Within MACE-MPA-0+D3(BJ) (machine-learned potential), O6 Sb2 Te1 [#64] is found to have a unit-cell volume (Z = 4) of 500.1 Å³. Within PBEsol, BaNi2GeAs [Cm] is found to have a unit-cell volume (Z = 2) of 195.5 Å³. B2 Be1 Na2 O5 [#15] was studied in PBE, where its unit-cell volume (Z = 4) equals 437.6 Å³. the yttrium hafnium phosphide YHfP2 [#12] was studied in PET-MAD-S 1.6 (machine-learned potential), where its unit-cell volume (Z = 2) equals 160.5 Å³. N2 O3 Ti3 [#63] was studied in PET-OMAD-S (machine-learned potential), where its unit-cell volume equals 360.4 Å³ and its number of formula units Z equals 4. Within SCAN, intermetallic TaAg [#221] is found to have a unit-cell volume (2 atoms) of 34.50 Å³. Within PBEsol, La2Sc4In3Ga3 [I4/mmm] is found to have a unit-cell volume of 536.4 Å³, a number of atoms in the cell of 24 and a volume per atom of 22.35 Å³. Within r2SCAN, MgSiF6 (magnesium silicofluoride) [#14] is found to have a unit-cell volume of 181.9 Å³ and a number of formula units Z of 2. Ba8ScRh7F40 [P-1] was studied in r2SCAN, where its unit-cell volume equals 801.4 Å³, its number of atoms in the cell equals 56 and its volume per atom equals 14.31 Å³. intermetallic Ni3Be [#221] was studied in r2SCAN, where its unit-cell volume equals 39.24 Å³, its number of formula units Z equals 1 and its volume per atom equals 9.810 Å³. Within r2SCAN, the barium magnesium hydride Ba2Mg3H10 [#12] is found to have a unit-cell volume (Z = 4) of 760.8 Å³. Within PET-OMAD-S (machine-learned potential), PdTe (palladium monotelluride) [#186] (remark: doubtful: it relaxed to a cell whose proportions differ from the given one's by over 8%) is found to have a unit-cell volume (Z = 2) of 106.3 Å³.